Calculations on NiAg5 (No. 65) (+1.5% biaxial strain in the (001) plane) with DFT-PBEsol yield a minimum optical phonon frequency ω_min at the Γ point (imaginary modes negative) of 89.98 cm-1.
Calculations on Sr2RhO3 (Immm) with DFT-r2SCAN yield a volumetric mass density of 6.02 g/cm3, an E_compound − E_competing phases of 14 meV/atom and an atomisation energy per atom of 5.20 eV per atom.
Calculations on C2O2Cl4 (No. 14) with DFT-HSE06 yield a calculated direct gap Eg^dir of 6.33 eV and a bandgap calculated with spin–orbit coupling (SOC) of 6.33 eV.
With r²SCAN+rVV10, we obtain for K2CdZnP2 (No. 25) a volumetric mass density of 3.42 g/cm3, an E_compound − E_competing phases of 31 meV/atom and an atomisation energy per atom of 2.49 eV per atom.
With DFT-r2SCAN, we obtain for Nd2Fe12P7 (No. 174) an average QTAIM charge of Nd of 1.47 e, an average QTAIM charge of Fe of 0.40 e and an average QTAIM charge of P of -1.10 e.
With PET-OMat-S (machine-learned potential), we obtain for CeNiAl3Si (No. 8) a Voigt–Reuss–Hill shear modulus of 61.55 GPa, a Young's modulus (Voigt–Reuss–Hill average) of 150.6 GPa, a highest phonon frequency at q = 0 for the cell used in the calculation of 409.1 cm-1, a formation energy referenced to the Cmcm phases of CeNiAl4 and CeNiSi4 of -29.66 meV/atom, a Poisson's ratio from the Hill-averaged bulk and shear moduli of 0.224 and a longitudinal sound velocity vl (polycrystalline) of 5.896 km/s.
Calculations on La3Pd20Ge6 (No. 225) with DFT-r2SCAN yield an absorption cross section per unit volume of a small sphere in water from 400 to 700 nm of 18 μm²/μm³ and an absorption cross section per unit volume of a small sphere in water from 700 to 1350 nm of 5.9 μm²/μm³.
With rev-vdW-DF2, we obtain for a neutral missing carbon atom (V_{C}) (site 8 of 8) in ordered Hf0.625Zr0.375C (No. 156) (48-atom cell) a near-Fermi-level density of states (DOS, window half-width ≈ 0.4 eV) of 0.228 states/eV per atom.
With r²SCAN+SOC, we obtain for KMo3S3 (No. 176) (remark: The undoped crystal's own electrons and holes change the coefficient by 10 μV/K or more up to 10²⁰ per cm³ at 300 K, up to 10²⁰ at 600 K and up to 10²⁰ at 900 K, and the second set's often at heavier doping and lower temperature too. Those values, of which some even have their sign reversed, hang on the overlap, and on giving electrons and holes the same relaxation time. r2SCAN can close a real gap. HSE06 gives these bands no gap) an undoped electrical conductivity over relaxation time at 300 K of 63 ×10¹⁸ per Ω m s, an undoped electrical conductivity over relaxation time at 600 K of 75 ×10¹⁸ per Ω m s and an undoped electrical conductivity over relaxation time at 900 K of 77 ×10¹⁸ per Ω m s.
Calculations on cubic BaMoO3 with PBEsol+DMFT at 600 K, paramagnetic yield a DFT+DMFT mass enhancement factor of 1.68, a DMFT Sommerfeld coefficient per mole of formula units of 9.0 mJ/(mol K²), a highest DMFT-calculated instantaneous local moment along the quantization axis of 1.82 μB, a largest screened local moment along one axis from paramagnetic DMFT of 0.65 μB and a band gap of the paramagnetic state from DMFT of 0.0 eV.
Calculations on interstitial He in LaYTiO5 (P21/m) with DFT-r2SCAN yield an Eb of one added He atom of -0.55 eV, a relaxation volume Ω_rel of an interstitial helium atom of 4.7 Å3 and a change in total magnetization of the cell upon insertion of one He atom of 0.00 μB.
With r²SCAN+rVV10, we obtain for MgCd2Sb6 (F222) a magnetic moment per atom of 0.0 μB/atom.
With r²SCAN+rVV10, we obtain for Ba2GeSe4 (No. 11) a F_vib including zero-point energy at 50 K of 21 meV/atom, a F_vib including zero-point energy at 100 K of 14 meV/atom, a F_vib including zero-point energy at 200 K of -14 meV/atom, a F_vib including zero-point energy at 298 K of -53 meV/atom, a F_vib including zero-point energy at 600 K of -218 meV/atom and a F_vib including zero-point energy at 1000 K of -497 meV/atom.
Calculations on HfS2(0001) grown on hexagonal Si3N4(0001) with r²SCAN+rVV10 yield a work of interfacial separation of 1.24 J/m^2, a smallest cross-interface atomic separation of 2.10 Å and an interfacial dipole of -0.41 eV.
Calculations on FePO4 (P6422) with r²SCAN+U yield a spacing between the uppermost valence band and the next one of like spin of 0.00 eV.
With MEAM (force field), we obtain for B19 TiPt (No. 51) (+4.5% uniaxial strain along [001], other dimensions held) a minimum optical phonon frequency ω_min at the Γ point (imaginary modes negative) of 95.17 cm-1.
Calculations on Nd2BiO2 (No. 139) with DFT-r2SCAN (remark: doubtful: the cell isn't fully relaxed) yield a near-Fermi-level density of states (DOS, window half-width ≈ 0.2 eV) of 1.544 states/eV per atom, a spin polarisation of the electronic states near the Fermi level of 91.51 % and a highest spin moment of any atom of 2.802 μB.
Calculations on Lu6As2PSb3 (C2/m) with MACE-MPA-0 (machine-learned potential) yield a minimum optical phonon frequency ω_min at the Γ point (imaginary modes negative) of 55.50 cm-1.
Calculations on Ge on Dy's site in Dy3CuGeSe7 (P63) with r²SCAN with HSE06 band edges (remark: further charges may be stable; 4f levels left out) yield a charge-state transition level (0/-) referenced to the VBM of 0.38 eV and a charge-state transition level (0/-) under the CBM of 1.66 eV.
Calculations on ZnAlPTe (No. 160) with DFT-PBEsol yield a minimum optical phonon frequency ω_min at the Γ point (imaginary modes negative) of 66.06 cm-1.
With r²SCAN with HSE06's shift, we obtain for amorphous Sb0.59S0.29Te0.12 (remark: a learned potential made the glass; this method failed a lab check: Tauc gap, between like materials) a calculated Tauc bandgap Eg of 0.501 eV.
Calculations on C15H10N2O2S (No. 9) with r²SCAN+rVV10 yield an electron effective mass m* of 23.00 mₑ.
Calculations on Dy6MoO12 (No. 148) with DFT-HSE06 (remark: 4f moments left out) yield a magnetic moment per atom of 0.0 μB/atom.
With DFT-r2SCAN, we obtain for CaLaNiZn (Amm2) (remark: metallic, and in good metals electrons carry most of the heat) a K/G of 2.49, a longitudinal acoustic velocity of 3.58 km/s, a transverse speed of sound of 1.83 km/s, an average speed of sound of 2.05 km/s, a T_Debye of 211 K and a minimum phonon thermal conductivity of 0.48 W m⁻¹ K⁻¹.